First-principles data

- PdCuH2 (R-3m): r²SCAN total magnetic moment 0.00 μB/formula unit
- MoVTe$_2$Se$_2$ (P3m1): r²SCAN (remark: another spin order may be lower) magnetic moment 0.99 μB/formula unit
- Mn$_5$ZnGa$_4$ (P4/mmm): HSE06 net moment 18.50 μB/formula unit
- gamma-TiAl (P4/mmm): RPBE total magnetic moment per formula unit 0.00 μB